First-principles data

tetragonal MnZr8Hf2Sb5 (I422); r2SCAN meta-GGA; volume of the conventional unit cell: 694.1 Å³; number of atoms in the cell: 32
monoclinic Pd2NiLi (P2/m); r2SCAN meta-GGA; volume of the conventional unit cell: 53.20 Å³; number of formula units Z: 1
tetragonal Sn2InY2 (P4/mbm); r²SCAN+D3(BJ)-ATM; volume of the conventional unit cell: 265.9 Å³; number of atoms in the cell: 10
Ta5MoC6 (Cmmm); MACE-MPA-0 (machine-learned potential); volume of the conventional unit cell: 266.2 Å³; number of formula units Z: 2
orthorhombic Hf3SeS (Cmcm); r2SCAN meta-GGA; volume of the conventional unit cell (20 atoms): 414.9 Å³; volume per atom: 20.74 Å³
monoclinic SnZn2Au6 (C2/m); r2SCAN meta-GGA; volume of the conventional unit cell: 328.3 Å³; number of atoms in the cell: 18
tetragonal Sc5Sb4Se (I4/m); PET-OMAD-S (machine-learned potential); volume of the conventional unit cell (20 atoms): 469.8 Å³
orthorhombic Be2AsN3 (Cmc21); r2SCAN meta-GGA; volume of the conventional unit cell (Z = 4): 205.9 Å³; volume per atom: 8.580 Å³